Task: estimate the DFT (r2SCAN) result for CaCu₂O₄ (space group I4₁/a) (temp. 600 K).
Answer: intragrain lattice thermal conductivity along a for a grain size of 100 nm 5.1 W/mK, intragranular κ_lat along the b axis (grain size 100 nm) 5.1 W/mK and lattice thermal conductivity along the c axis within a single 100 nm grain 6.9 W/mK

Task: estimate the DFT (r2SCAN) result for Ra₂AcRuO₆ (space group R3̄).
Answer: magnitude of the Ru spin magnetic moment with spin-orbit coupling 1.62 Bohr magnetons

Q: What does DFT (r2SCAN) give for ScPt₃Ga₂ (space group P6₃/mmc)?
A: The plasma energy is 4.57 eV, the Fermi velocity vF (rms) is 6.61 ×10⁵ m/s, the figure of merit ρ0λ is 17.4 ×10⁻¹⁶ Ω m², the lowest free-carrier plasma energy is 3.28 eV, the largest principal value of ωp is 5.09 eV and the best-axis ρλ is 14.6 ×10⁻¹⁶ Ω m².

Q: What does DD-RSH-CAM give for a Tiᵢ center in monoclinic La₂Ti₂O₇?
A: The no-phonon line energy for hole trapping by the defect in charge state +3 is 3.92 eV, the relaxation energy E_rel (hole capture, initial charge +3) is 1.35 eV, the average phonon energy ⟨ħω⟩ for hole trapping at a defect of charge +3 is 79 meV, the Huang–Rhys factor S (lower bound, hole capture, q = +3) is 17.0, the classical hole capture barrier from the configuration coordinate diagram (initial charge +3) is 1.22 eV and the emission peak energy for radiative hole capture in charge state +3 is 2.57 eV.

Task: estimate the DFT (r2SCAN) result for LaGaGeO₅ (space group Pbam).
Answer: bulk modulus B0 181 GPa

Task: estimate the DFT (r2SCAN) result for La₃IrSn₃ (space group C2/m).
Answer: per-atom electron population of the occupied La(5d) states 2.1, normalized first moment of the occupied La 5d projected density of states about EF -1.90 eV, per-atom electron population of the occupied La(4f) states 0.1, normalized first moment of the occupied La 4f projected density of states about EF -1.47 eV, per-atom electron population of the occupied Ir(5d) states 8.1 and normalized first moment of the occupied Ir 5d projected density of states about EF -2.30 eV

Q: What does hybrid DFT (HSE06) give for a Mg(Y) center in T-YTaO₄?
A: The ε(+/−) − Ev is 1.10 eV and the Ec − ε(+/−) is 4.96 eV.

Task: estimate the SOGGA result for BeMn₃Se₄ (space group R3m) (remark: not the ground state).
Answer: DOS near EF (about ±0.2 eV) 0.277 states/eV per atom, DOS spin polarization near EF -73.23 % and largest local magnetic moment (spin contribution) 4.349 Bohr magnetons